Computed values

Formula	Space group	System	Functional	Calculated band gap in the presence of spin-orbit coupling [eV]
NiIrZn	C2/m	-	DFT (r2SCAN)	0.00
TaMo	Pm-3m	-	DFT (r2SCAN)	0.00
SrNiAuSn2	P4/nmm	-	DFT (r2SCAN)	0.00
Hf5Ge2Si3O20	I-4	-	hybrid DFT (HSE06)	6.45
CuInxB1−xSe2 (x = 0.75)	I-42d	random substitutional alloy	hybrid DFT (HSE06)	1.02
TiPd12Au3	P4/mmm	-	DFT (r2SCAN)	0.00
BaLaRh2Sb2	P-3m1	-	r2SCAN+rVV10	0.00
Mg4Rh2AgAu	R-3m	-	DFT (r2SCAN)	0.00